{"compound": "Ti8Tc3Ni5", "space_group": "Pm-3m", "method": "r2SCAN meta-GGA", "total spin moment [μB per formula unit]": 0.00}
{"compound": "Sc2O3 (scandium(III) oxide)", "space_group": "C2/m, No. 12", "method": "r2SCAN meta-GGA", "net magnetic moment per formula unit [μB]": 0.00}
{"compound": "PbCrO4", "space_group": "Cmmm", "method": "DFT (PBEsol)", "remark": "another spin order may be lower", "total magnetic moment [μB per formula unit]": 1.99}
{"compound": "Ba3GeCl2", "space_group": "Pnma, No. 62", "method": "HSEsol", "net moment [μB per formula unit]": 0.00}
{"compound": "AgCO3", "space_group": "Cmcm, No. 63", "method": "r2SCAN meta-GGA", "total spin moment [μB/formula unit]": 0.00}
{"compound": "RuTlCs2I6", "space_group": "R-3, No. 148", "method": "r2SCAN+rVV10", "net moment [μB/formula unit]": 0.00}
{"compound": "Sc5SiSe5", "space_group": "C2/m, No. 12", "method": "r2SCAN meta-GGA", "magnetic moment [μB per formula unit]": 0.00}
{"compound": "GdTa2Ge2", "space_group": "P4/mmm", "method": "r2SCAN meta-GGA", "total spin moment per formula unit [μB]": 7.16}
{"compound": "Cu3Mn3As2P", "space_group": "P-62m, No. 189", "method": "r2SCAN meta-GGA", "net moment per formula unit [μB]": 4.92}
{"compound": "alpha-quartz-type iron(III) phosphate", "method": "r2SCAN+U", "net magnetic moment [μB/formula unit]": 0.00}
{"compound": "Cs2Hf3O6(O2)", "space_group": "Immm", "method": "r2SCAN0", "net moment [μB/formula unit]": 0.00}
{"compound": "MoNbS4", "space_group": "Pm, No. 6", "method": "rev-vdW-DF2", "magnetic moment [μB per formula unit]": 0.00}
{"compound": "HfNI (hafnium nitride iodide)", "space_group": "R-3m, No. 166", "method": "r2SCAN+D4", "magnetic moment [μB/formula unit]": 0.00}
{"compound": "Tl4Pd11NiH3", "space_group": "Pmmm, No. 47", "method": "r2SCAN meta-GGA", "remark": "the magnetic order is undecided", "total spin moment [μB per formula unit]": 0.71}
{"compound": "FeHfP", "space_group": "Pnma, No. 62", "method": "r2SCAN meta-GGA", "net magnetic moment per formula unit [μB]": 0.00}
{"compound": "Al5In5Be4Li2Si8N24", "space_group": "P1, No. 1", "method": "HSE06 hybrid DFT", "net moment per formula unit [μB]": 0.00}
{"compound": "Ni2Co3Fe5", "space_group": "P2/m, No. 10", "method": "r2SCAN meta-GGA", "magnetic moment [μB per formula unit]": 22.08}
{"compound": "Al2HgO4", "space_group": "Fd-3m, No. 227", "method": "DFT (PBE)", "total magnetic moment [μB/formula unit]": 0.00}
{"compound": "In10Au7Cs3", "space_group": "P-3m1, No. 164", "method": "r2SCAN meta-GGA", "total magnetic moment [μB per formula unit]": 0.00}
{"compound": "Ru2Co2Ni", "space_group": "P2/m", "method": "HSE06 hybrid DFT", "remark": "another spin order may be lower", "net moment [μB/formula unit]": 6.63}
{"compound": "Co6InSnC2", "space_group": "Fm-3m", "method": "r2SCAN meta-GGA", "net magnetic moment [μB/formula unit]": 6.12}
{"compound": "Pt2Dy2O7 pyrochlore", "method": "r2SCAN meta-GGA", "remark": "4f moments left out", "magnetic moment [μB per formula unit]": 0.00}
{"compound": "SrBaTeF2", "space_group": "P4/nmm, No. 129", "method": "r2SCAN+rVV10", "total magnetic moment [μB/formula unit]": 0.00}
{"compound": "perovskite rubidium trifluoromanganate", "space_group": "Pm-3m, No. 221", "method": "DFT (PBE)", "remark": "not the ground state", "magnetic moment per formula unit [μB]": 5.0}